{"formula": "LuNiOsSi2", "sg": "I-4m2", "xc": "r²SCAN", "states at Fermi level with spin-orbit coupling [per eV per atom]": 0.36, "cohesive energy with spin-orbit coupling [eV/atom]": 5.95}
{"formula": "Zr3Ir2Si3", "sg": "Cmcm", "xc": "r²SCAN", "states at Fermi level with spin-orbit coupling [per eV per atom]": 0.58, "cohesive energy with spin-orbit coupling [eV/atom]": 6.54}
{"formula": "Ba2PdPt4Sb3", "sg": "P-4m2", "xc": "r²SCAN", "states at Fermi level with spin-orbit coupling [per eV per atom]": 0.54}
{"formula": "YbRuIrSi2", "sg": "I-4m2", "xc": "r²SCAN", "states at Fermi level with spin-orbit coupling [per eV per atom]": 1.41}
{"formula": "MgHfPdZn", "sg": "F-43m", "xc": "r²SCAN", "states at Fermi level with spin-orbit coupling [per eV per atom]": 0.49}
{"formula": "Au4Sb2Te3", "sg": "C2/m", "xc": "r²SCAN+rVV10", "states at Fermi level with spin-orbit coupling [per eV per atom]": 0.47}
{"formula": "Sc2PtAl", "sg": "Pmm2", "xc": "r²SCAN", "states at Fermi level with spin-orbit coupling [per eV per atom]": 0.36, "cohesive energy with spin-orbit coupling [eV/atom]": 5.08}
{"formula": "TiAuZn", "sg": "P-62m", "xc": "r²SCAN", "states at Fermi level with spin-orbit coupling [per eV per atom]": 0.34}
{"formula": "Mg2TaRh5B2", "sg": "P4/mbm", "xc": "r²SCAN", "states at Fermi level with spin-orbit coupling [per eV per atom]": 0.24, "cohesive energy with spin-orbit coupling [eV/atom]": 5.57}
{"formula": "Hf2BCl2", "sg": "R-3m", "xc": "r²SCAN+rVV10", "states at Fermi level with spin-orbit coupling [per eV per atom]": 0.20, "cohesive energy with spin-orbit coupling [eV/atom]": 5.92}
{"formula": "LaScAu2Ga2", "sg": "P-3m1", "xc": "r²SCAN", "states at Fermi level with spin-orbit coupling [per eV per atom]": 0.34}
{"formula": "AuSn5Se4", "sg": "I4/mmm", "xc": "r²SCAN+rVV10", "states at Fermi level with spin-orbit coupling [per eV per atom]": 0.22}
{"formula": "Co5Pt6Cu", "sg": "Cmmm", "xc": "r²SCAN", "states at Fermi level with spin-orbit coupling [per eV per atom]": 0.70, "cohesive energy with spin-orbit coupling [eV/atom]": 4.95}
{"formula": "TaPd2Se3", "sg": "P2_1/m", "xc": "r²SCAN+rVV10", "states at Fermi level with spin-orbit coupling [per eV per atom]": 0.42}
{"formula": "TiPtSi", "sg": "Pnma", "xc": "r²SCAN", "states at Fermi level with spin-orbit coupling [per eV per atom]": 0.15, "cohesive energy with spin-orbit coupling [eV/atom]": 5.87}
{"formula": "Rb3YTh2Te6", "sg": "C2/m", "xc": "r²SCAN+rVV10", "states at Fermi level with spin-orbit coupling [per eV per atom]": 0.54}
{"formula": "Sc2RuPt", "sg": "Fm-3m", "xc": "r²SCAN", "states at Fermi level with spin-orbit coupling [per eV per atom]": 0.22, "cohesive energy with spin-orbit coupling [eV/atom]": 5.83}
{"formula": "MgZrAu4", "sg": "Cmmm", "xc": "r²SCAN", "states at Fermi level with spin-orbit coupling [per eV per atom]": 0.33}
{"formula": "Heusler Ru2TaAl", "sg": "Fm-3m", "xc": "r²SCAN", "states at Fermi level with spin-orbit coupling [per eV per atom]": 0.01, "cohesive energy with spin-orbit coupling [eV/atom]": 6.66}
{"formula": "Mg3Pd12Au", "sg": "P4/mmm", "xc": "r²SCAN", "states at Fermi level with spin-orbit coupling [per eV per atom]": 0.95}
{"formula": "SrYIr4", "sg": "F-43m", "xc": "r²SCAN", "states at Fermi level with spin-orbit coupling [per eV per atom]": 0.93}
{"formula": "SrIrPdGaSn", "sg": "P4/nmm", "xc": "r²SCAN", "states at Fermi level with spin-orbit coupling [per eV per atom]": 0.50}
{"formula": "AgPaS3", "sg": "Pmc21", "xc": "r²SCAN", "states at Fermi level with spin-orbit coupling [per eV per atom]": 0.05}
{"formula": "AcReN2H", "sg": "P4/mmm", "xc": "r²SCAN", "states at Fermi level with spin-orbit coupling [per eV per atom]": 0.24}